| Formula | Symmetry | Functional | Remark | Result |
|---|---|---|---|---|
| platinum monoboride | P4/nmm, no. 129 | AM05 | - | cell volume V 45.07 Å³; number of formula units Z 2 |
| ordered InTe0.5S0.5 | Pmn2_1, no. 31 | PET-MAD-S 1.6 (machine-learned potential) | doubtful: it relaxed to a cell whose proportions differ from the given one's by over 8% | unit cell volume (8 atoms) 235.0 Å³ |